Calculated properties

1. Y3Ag2Al (space group C2/m): PBEsol unit cell volume 276.7 Å³, number of atoms in the cell 12, volume per atom 23.06 Å³
2. wurtz-stannite Ag2CdSiS4: PBEsol cell volume V (16 atoms) 344.2 Å³, volume per atom 21.51 Å³
3. HfSnS2Te2 (space group Imma): rev-vdW-DF2 volume of the conventional unit cell 674.8 Å³, number of atoms in the cell 24
4. Ti2CuPdAl2 (space group C2/m): PBEsol unit-cell volume (12 atoms) 177.6 Å³, volume per atom 14.80 Å³
5. BaCoZn3 (space group Pm-3m): r2SCAN volume of the conventional unit cell (5 atoms) 105.4 Å³
6. In3Al4As4Sb3 (space group R3m): r2SCAN cell volume (hexagonal axes) 1175 Å³, number of atoms in the cell 42, volume per atom 27.98 Å³
7. CoCuGa2 (space group I-4m2): PBEsol cell volume 98.03 Å³, number of formula units Z 2, volume per atom 12.25 Å³
8. CoPd (space group P-6m2): r2SCAN cell volume 105.1 Å³, number of formula units Z 4
9. PbCl2 (space group P63mc): rev-vdW-DF2 volume of the conventional unit cell 182.0 Å³, number of atoms in the cell 6
10. AgCrF4 (space group P21/c): r2SCAN conventional cell volume (12 atoms) 154.0 Å³
11. CoPb (space group P4/nmm): r2SCAN conventional cell volume (36 atoms) 755.3 Å³, volume per atom 20.98 Å³
12. SrYCoO4 (space group C2): r2SCAN+U volume of the unit cell (28 atoms) 333.5 Å³, volume per atom 11.91 Å³
13. YHf2Zr (space group Pmm2): WC cell volume V (Z = 1) 94.33 Å³
14. Nb3Mo2Ru (space group P4/mmm): TPSS unit cell volume 99.03 Å³, number of formula units Z 1
15. NiSi2 (space group Fm-3m): r2SCAN volume of the unit cell 156.2 Å³, number of atoms in the cell 12
16. Ti3Mg2 (space group R-3m): r2SCAN cell volume V (hexagonal axes) 283.1 Å³, number of formula units Z 3
17. Hf4IrCu (space group Cmmm): r2SCAN volume of the unit cell 223.0 Å³, number of atoms in the cell 12
18. CdZnS2 (space group P3m1): r2SCAN volume of the unit cell 268.8 Å³, number of formula units Z 3, volume per atom 22.40 Å³
19. ZnTl2SnP4 (space group I-42m): PBEsol unit cell volume (Z = 2) 393.4 Å³
20. ZnHfN2 (space group Pca21): r2SCAN cell volume V (Z = 4) 232.0 Å³
21. GaAl5N3As3 (space group P3m1): PET-OMAD-S (machine-learned potential) unit cell volume 191.7 Å³, number of atoms in the cell 12
22. Ta6CuP2 (space group P-62m): PBEsol unit cell volume (9 atoms) 139.8 Å³
23. Y6TiF22 (space group P-1): r2SCAN+rVV10 unit cell volume (116 atoms) 1473 Å³
24. Ta2V3Fe (space group R-3m): PBEsol cell volume (hexagonal axes) 252.9 Å³, number of formula units Z 3
25. Ti4Ru5Ga (space group P4/mmm): PBEsol conventional cell volume 139.9 Å³, number of formula units Z 1
26. Sr2CdI6 (space group P-31m): r2SCAN+rVV10 volume of the unit cell 382.1 Å³, number of formula units Z 1
27. Pd3NiS8 (space group R-3m): r2SCAN+D3(BJ) unit-cell volume (hexagonal axes) 675.9 Å³, number of atoms in the cell 36
28. CsK3Au4 (space group Im-3m): PET-OMAD-S+D3(BJ) (machine-learned potential) cell volume 448.6 Å³, number of atoms in the cell 16
29. Gd7Cu16TiO32 (space group P1): r2SCAN+U unit cell volume 612.6 Å³, number of atoms in the cell 56, volume per atom 10.94 Å³
30. LiOs2CuO6 (space group R32): MACE-MPA-0 (machine-learned potential) volume of the conventional unit cell (hexagonal axes) 307.6 Å³, number of formula units Z 3
31. LiCdBO3 (space group P-1): SevenNet-0 (machine-learned potential) cell volume V 139.1 Å³, number of atoms in the cell 12
32. anatase-type ZrO2: revTPSS unit cell volume 174.2 Å³, number of atoms in the cell 12, volume per atom 14.52 Å³